Calculated properties

[r²SCAN with the gap of HSE06, with independent particles] Ba₂Bi₆O₈Se₃ (space group P4̄m2, No. 115), gap: HSE06, wavelength: 248, period: 100, width: 30, height: 150: index of refraction of the film at 248 nm = 2.24, imaginary part of the film's refractive index at 248 nm = 1.75